First-principles data

[r2SCAN+rVV10] CoIn2Se4 (I-42m): average Co Bader charge = 0.79 e, average In Bader charge = 1.12 e, average Se Bader charge = -0.76 e
[r2SCAN+U+rVV10] Rb2KWCl8 (P-1): saturation magnetisation μ_0M_s = 0.033 T
[r2SCAN meta-GGA] LaGd2Mg3Pd2Au (Amm2): EFG asymmetry parameter η at the La site = 0.87, Gd-site V_zz = -4.34 ×10²¹ V/m², EFG asymmetry parameter η at the Gd site = 0.41
[HSE06 hybrid DFT] AgMgF3 (Pnma): calculated energy band gap = 4.26 eV
[r2SCAN meta-GGA] SrZn(CO3)2 (R-3): energy separation ΔE to the next valence band = 0.17 eV
[r2SCAN+rVV10 shifted to the HSE06 gap] C12H6N2O4Pb (Pmn21): index of refraction along a at a wavelength of 589 nm = 2.38, b-axis refractive index at 589 nm = 1.76, refractive index at 589 nm for light polarized along c = 1.98
[r2SCAN+rVV10] Ag3TiTe4 (P-43m): volume = 32.0 Å^3/atom
[r2SCAN+U] Cr2GeO5 (Cc): volume = 9.9 Å^3/atom
[HSE06 hybrid DFT] lithium tin trichloride (R3c): calculated E_g^dir = 4.65 eV
[r2SCAN meta-GGA] La5AuGe2 (I4/mcm): Fermi-level DOS including spin-orbit effects = 0.62 per eV per atom
[PET-MAD-S 1.6 (machine-learned potential)] ordered AlP0.4As0.6 (I-4m2): enthalpy of formation = -0.66 eV atom⁻¹
[SevenNet-0 (machine-learned potential)] MgYHgTl (F-43m) (remark: without LO-TO splitting): ω_max(Γ) = 149 cm^-1
[PBE0] Sr7Mg16PdO24 (Fmm2): total magnetic moment per atom = 0.00 μ_B/atom
[r2SCAN meta-GGA] Ba3RhC4 (C2/m): unscreened plasma energy of the conduction electrons = 2.42 eV, lowest bare plasma energy over all polarisations = 1.89 eV, lowest plasmon energy = 0.91 eV, above-plasmon transparency window width = 0.00 eV, solar absorptance of an opaque sample = 67 %, luminous transmittance of a 10 nm thick film = 40 %
[HSE12] ordered Sn0.125Si0.875 (P-4m2): calculated energy band gap = 1.02 eV
[r2SCAN+rVV10] Fm-3m Cu(111) on Pm-3m MgPd(111): work of separation = 2.85 J/m2, minimum distance across the interface d_min = 2.51 Å, Φ(Cu) − Φ(MgPd) = 0.432 eV
[r2SCAN+rVV10 shifted to the HSE06 gap] ordered Hf0.5Ti0.5S2 (P2/m): long-wavelength index of refraction = 3.20, high-frequency dielectric constant = 10.2, index of refraction at 589 nm = 4.00, long-wavelength refractive-index anisotropy = 0.576, Δn(589 nm) = 1.026, absorption threshold for vertical transitions at α = 1 μm⁻¹ = 1.32 eV
[r2SCAN+rVV10] I-42d AgGaS2(110) on I-42d MgGeP2(110): work of separation = 1.56 J/m2, closest atomic contact across the interface = 2.31 Å, interface dipole = 0.34 eV
[r2SCAN meta-GGA] Pt2AuIn2 (Immm): number of electrons in occupied 5d states per Pt atom = 9.1, band center ε_5d − E_F of occupied Pt states = -3.26 eV, number of electrons in occupied 5d states per Au atom = 9.6, band center ε_5d − E_F of occupied Au states = -4.80 eV, number of electrons in occupied 5s states per In atom = 1.1, band center ε_5s − E_F of occupied In states = -6.37 eV
[r2SCAN+rVV10 with HSE06 band edges] F-43m YNiBi(110) on Fd-3m La2Zr2O7(110): hole barrier from YNiBi into La2Zr2O7 = 4.72 eV, electron barrier from La2Zr2O7 into YNiBi = -0.61 eV
[HSE06 hybrid DFT] Ga4GeSb2Te (I-42m), Si_Ga: E(+1/0) - E_VBM = 0.91 eV, E_CBM - E(+1/0) = 0.00 eV
[r2SCAN shifted to the HSE06 gap] Rb2KVH6 (Fm-3m): absorption threshold for vertical transitions at α = 10 μm⁻¹ = 5.00 eV, direct optical absorption coefficient α at λ = 589 nm = 0.00 per μm, ideal solar cell efficiency for a 0.5 μm thick absorber with direct absorption only = 0.9 %
[r2SCAN meta-GGA] TlAcTa2O7 (P4/mmm): m_e* = 0.57 m_e
[r2SCAN meta-GGA] TiCoPt6 (P4/mmm): saturation magnetisation μ_0M_s = 0.32 T, spin polarization of the density of states at the Fermi level = -9 %
[r2SCAN meta-GGA] La3Pt3InGaSn (Pm), -1.5% biaxial strain in the (100) plane: volume = 22.9 Å^3/atom
[PET-OMAD-S (machine-learned potential)] CsTlHgS2 (P2/c): enthalpy of formation = -0.56 eV atom⁻¹
[r2SCAN+U] RbPu2Cl5 (I4/mcm): number of electrons in occupied 3p states per Cl atom = 5.4, DOS-weighted average of E − E_VBM over occupied Cl 3p states = -5.77 eV
[r2SCAN+rVV10 with dielectric-dependent hybrid r2SCAN band edges] I-42d AgInSe2(110)/F-43m InAs(110) heterojunction (remark: not checked against measurements): hole barrier from AgInSe2 into InAs = -0.53 eV, electron barrier from InAs into AgInSe2 = 0.23 eV
[r2SCAN meta-GGA] HfTi2AlN (P4/mmm): average interband dielectric loss factor ε″ over the 800–2500 nm band = 30
[r2SCAN meta-GGA] ordered MgGe0.5Si0.5N2 (I-4): lowest zone-center optical phonon frequency (negative if imaginary) = 275.5 cm^-1, ⟨ε_∞⟩ = 4.423, orientationally averaged refractive index in the long-wavelength limit = 2.103, birefringence (n_e − n_o) = 0.073
[r2SCAN+SOC] FrNa2SbS4 (I-42m): spin-orbit-induced spin splitting in the valence band = 0.00 meV, conduction-band spin splitting = 0.00 meV
[r2SCAN meta-GGA] NaEuAlH6 (F-43m): m_e* = 0.52 m_e